Computed values

Q: What does PET-OMAD-S+D3(BJ) (machine-learned potential) give for BiAs3S6 (Pmc21) (remark: doubtful: the cell and its end members may not have kept one structure)?
A: The enthalpy of mixing ΔH_mix from the Pnma end members As2S3 and Bi2S3 is 24.62 meV/atom.